r²SCAN predicts that Hf2Pd3Zn (P4mm) has a volume of 16.8 Å³/atom. r²SCAN predicts that Pd3CuGa (Cmcm) has a bulk modulus K of 174 GPa. r²SCAN gives aluminate sodalite Ca4Al6WO16 (I-43m) a formation enthalpy of -3.17 eV/atom. r²SCAN predicts that ZrIr2Pd (P4/mmm) has a lightness in the CIE L*a*b* color space of 77, an a* of 1, a colour coordinate b* of -7 and a CIELAB chroma C* of 7. HSE predicts that Ba3P3O10Br (P212121) has a calculated Eg of 6.75 eV. r2SCAN shifted to the HSE06 gap predicts that RbPbSbO4 (P21/m) has a static refractive index n(0) of 1.81, a high-frequency dielectric constant of 3.28, a n(589 nm) of 1.86, a birefringence in the long-wavelength limit of 0.046, a birefringence at a wavelength of 589 nm of 0.052 and an Abbe coefficient of 22. r²SCAN gives TaRh5Zn4 (P4/mmm) a Fermi-level density of states g(EF) in the presence of SOC of 0.39 per eV per atom and an atomization energy per atom with SOC of 4.48 eV/atom. r²SCAN predicts that Y6C2NSe3 (C2/m) has an elastic constant C46 of 13.3 GPa. r²SCAN predicts that Y4Rh2Pd (R-3m) has an ε″ (interband, 0.5 eV) of 38, an ε″ (interband, 0.75 eV) of 33, an ε″ (interband, 1 eV) of 28, an ε″ (interband, 1.25 eV) of 23, an ε″ (interband, 1.5 eV) of 20 and an ε″ (interband, 2 eV) of 15. HSE06+SOC gives holes in CuAuSe4 (P21/m) a S (900 K, doping 1e+19 cm⁻³) of 333 μV K⁻¹, a S (900 K, doping 1e+20 cm⁻³) of 224 μV K⁻¹ and a S (900 K, doping 1e+21 cm⁻³) of 98 μV K⁻¹. r2SCAN+SOC predicts that zinc on the niobium site in NbS (P3m1) (1 in 18) has an electronic density of states near the Fermi level (within about 0.4 eV) of 0.582 states/eV per atom. optB86b-vdW gives perovskite NdGaO3 (remark: without LO-TO splitting) an ω_max(Γ) of 660 cm^-1. r2SCAN+rVV10 predicts that C3H7BaN3O3S3 (P21/c) has a valence-band separation Ev1 − Ev2 of 0.00 eV. r²SCAN predicts that glaserite-type K3ScV2O8 has an average Bader volume per K atom of 18.7 Å³, an average Bader volume per Sc atom of 8.4 Å³, an average Bader volume per V atom of 7.4 Å³ and an average Bader volume per O atom of 16.7 Å³. r²SCAN gives Ca9As2Se6 (P-31m) a formation enthalpy of -1.99 eV/atom. HSE06+SOC gives n-type carriers in SrNb2O4 (Pbcm) a S (600 K, doping 1e+18 cm⁻³) of -693 μV K⁻¹, a S (600 K, doping 1e+19 cm⁻³) of -495 μV K⁻¹, a S (600 K, doping 1e+20 cm⁻³) of -297 μV K⁻¹ and a S (600 K, doping 1e+21 cm⁻³) of -104 μV K⁻¹. r²SCAN gives AuGaS2 (R-3m) (at 600 K) a median speed of heat-carrying phonons along the lowest-κ direction of 1.8 km s⁻¹ and a median phonon lifetime (heat-carrying modes, minimum-κ direction) of 4.8 ps. r2SCAN with HSE06 band edges gives a NiTi/a-HfO2 stack (remark: a learned potential made the glass; doubtful) a hole barrier height of 4.251 eV. r2SCAN+U predicts that spinel CoCr2O4 (at 600 K) has a frequency below which phonons contribute 50% of κL of 94 cm^-1 and a frequency below which phonons contribute 90% of κL of 248 cm^-1. r²SCAN gives CsSr4YAs4 (P63/mmc) a volume of 36.7 Å³/atom. HSE gives Cs4Ni3F10 (Cmce) a high-frequency dielectric constant of 2.33, an index of refraction (n) of 1.53, a double refraction of 0.001, a below-bandgap Fresnel reflectance of 0.043 and an electronic polarisability of 22.4 Å³ per formula unit. r2SCAN+rVV10 predicts that Cs3RbCu2As2 (Pm) has an E above hull of 4 meV/atom, a cohesive energy (E_coh) of 2.63 eV/atom and a calculated density of 4.81 g/cm³. r2SCAN+rVV10 predicts that NaLiBa2Br6 (P21/c) has a CBM effective mass of 0.35 m_0. r2SCAN+rVV10 predicts that cubic BP(100)/cubic PbTe(100) has a closest atomic contact across the interface of 2.18 Å and an interface dipole potential of 0.53 eV. r²SCAN predicts that Ba2EuO4 (I4/mmm) has a Drude plasma frequency of 1.87 eV, a r.m.s. Fermi speed of 4.03 ×10⁵ m/s, a ρ0λ product of 57.5 ×10⁻¹⁶ Ω m², a smallest intraband plasma frequency of 0.02 eV, a maximum plasma frequency of 2.29 eV and a ρλ along the most favorable axis of 38.3 ×10⁻¹⁶ Ω m². r2SCAN+rVV10 predicts that La4Au3Sb8 (P-4m2) has a Drude plasma frequency of 4.27 eV, a r.m.s. Fermi speed of 7.73 ×10⁵ m/s, a ρ0λ product of 23.9 ×10⁻¹⁶ Ω m², a smallest intraband plasma frequency of 1.12 eV, a maximum plasma frequency of 5.16 eV and a ρλ along the most favorable axis of 16.6 ×10⁻¹⁶ Ω m². r²SCAN gives ZnRhSi2 (P4/nmm) (+4.5% uniaxial strain along [010]) a cell length c of 9.116 Å, a calculated density of 6.348 g/cm³, a mean distance to the closest neighbouring atom of 2.441 Å, a min. Rh–1NN distance of 2.385 Å, a distance from Rh to its farthest first-shell neighbor of 2.721 Å and a mean lateral strain ε_lat of -1.620 %. HSE predicts that the SrCa3IrO6 (110) surface (C2) (top layer Sr, then O, from the bulk band edges) has a VBM depth below vacuum of 3.70 eV. r2SCAN+rVV10 gives the interface between NiAl(110) and tetragonal zirconia-type HfO2(001) (remark: this method failed a lab check: a work of adhesion's change between two substrates) an interfacial work of separation of 0.900 J m⁻², a min(W_sep, 2γ_metal) of 0.904 J m⁻² and a contact angle of 123 deg. r2SCAN+rVV10 gives the (130) surface of Zr3RhO (Cmcm) a work function Φ of 3.86 eV. r2SCAN+rVV10 gives NaMgScBr6 (P-31c) a dNN(Sc–Br) of 2.65 Å, a dNN(Mg–Br) of 2.66 Å and a dNN(Na–Br) of 2.94 Å. r2SCAN+rVV10 gives Sc4BiSbTe2 (P2/m) (remark: metallic, and in good metals electrons carry most of the heat) a Pugh's ratio B/G of 1.70, a longitudinal wave velocity of 4.42 km s⁻¹, a transverse sound velocity of 2.54 km s⁻¹, an average sound speed v_avg of 2.82 km s⁻¹, a T_Debye of 285 K and a minimum phonon thermal conductivity of 0.61 W m-1 K-1.